DFT results

hexagonal LiBaP (#187) was studied in PET-MAD-S 1.6 (machine-learned potential), where its E_f equals -1.1 eV per atom.

Within r²SCAN, monoclinic Ba8RhCuAu2 (#10) is found to have an E_f of -0.3 eV per atom.

Within r²SCAN, tetragonal Ba2SrZr2O7 (#139) is found to have an E_f of -3.5 eV per atom.

orthorhombic CrPS3 (#62) was studied in r²SCAN+rVV10, where its E_f equals -0.6 eV per atom.

orthorhombic Sr4GaTaO8 (#65) was studied in r²SCAN, where its E_f equals -3.0 eV per atom.

Within r²SCAN, tetragonal Mo5Si3 (#140) is found to have an E_f of -0.4 eV per atom. In the lab, it shows a formation enthalpy of -285 kJ/mol (298 K).

orthorhombic BaMg5Ge3 (#62) was studied in r²SCANh, where its E_f equals -0.5 eV per atom.

Within r²SCAN+rVV10, monoclinic FeHfZrS5 (#7) is found to have an E_f of -1.5 eV per atom.

Within r²SCAN, Nb2CS MAX phase (P63/mmc) is found to have an E_f of -0.9 eV per atom.

Within r²SCAN+rVV10, monoclinic BiPdScSe3 (#11) is found to have an E_f of -1.0 eV per atom.

Within r²SCAN, Y2PdCuAl4 (Amm2) is found to have an E_f of -0.7 eV per atom.

Within HSE06, trigonal V4As2CN (#164) is found to have an E_f of -0.7 eV per atom.

Within r²SCAN, monoclinic Ba2TlPb (#11) is found to have an E_f of -0.7 eV per atom.

Within PBEsol, HfNi6Ge6 (P6/mmm) is found to have an E_f of -0.4 eV per atom.

θ-CuAl2 (#140) was studied in r²SCAN, where its E_f equals -0.2 eV per atom. When it is measured, the formation enthalpy is -9.75 kcal/mol (298 K).

Within r²SCAN, Li3LaAs2 (P-3m1) is found to have an E_f of -1.2 eV per atom.